First-principles data

| Crystal | Space group | Theory | Remark | Formation energy from the elements [eV/atom] | experimental value |
|---|---|---|---|---|---|
| Na2RaAs4 | No. 15 | r2SCAN+rVV10 | - | -0.62 | - |
| LaPdAs | No. 187 | AM05 | - | -1.24 | - |
| TiGe2F8 | No. 12 | r2SCAN+U+rVV10 | - | -2.81 | - |
| MgAgAsO4 | No. 63 | N12 | - | -1.47 | - |
| ZnSnSbP | No. 9 | r2SCAN+rVV10 | - | -0.15 | - |
| Au | R-3m | r2SCAN meta-GGA | - | 0.00 | - |
| AgAlPo2 | No. 122 | HSE06+D3 | - | -0.12 | - |
| Sr4Cu2O7 | No. 14 | r2SCAN+U | - | -2.22 | - |
| C23H11F5Te2S2 | No. 2 | r2SCAN+D3(BJ) | - | -0.17 | - |
| tetravanadium heptoxide | No. 2 | r2SCAN meta-GGA | - | -2.67 | formation enthalpy -631 kcal/mol (298 K) |
| zirconyl nitrate | No. 60 | r2SCAN+rVV10 | - | -1.25 | - |
| SrMg4Ge2 | No. 136 | r2SCAN meta-GGA | - | -0.39 | - |
| Ba2MgIn | No. 44 | r2SCAN meta-GGA | - | -0.30 | - |
| Sr2PbO4-type cadmium stannate | - | vdW-DF3-opt2 | - | -1.49 | - |
| NaBi2RhO6 | No. 146 | r2SCAN meta-GGA | - | -1.22 | - |
| Rb3PuCl6 | No. 14 | r2SCAN+rVV10 | - | -2.40 | - |
| Zn2(HPO3)2·5H2O | No. 2 | r2SCAN meta-GGA | - | -1.35 | - |
| RuRhPt6 | No. 123 | r2SCAN meta-GGA | - | 0.00 | - |
| Sc2Co4BCSi2 | No. 38 | r2SCAN+rVV10 | - | -0.54 | - |
| Sr4Ga2Ge2BiAs | No. 6 | r2SCAN meta-GGA | doubtful: it includes the strain energy of another functional's geometry | -0.71 | - |
| TbCu(SO4)(OH)3 | No. 62 | r2SCAN+U | - | -1.86 | - |
| Ba6La2Al4O15 | No. 13 | r2SCAN meta-GGA | - | -3.27 | - |
| ZnAlBTe4 | No. 82 | SevenNet-0 (machine-learned potential) | - | -0.19 | - |
| Li7OF5 | Cmcm | r2SCAN meta-GGA | - | -2.85 | - |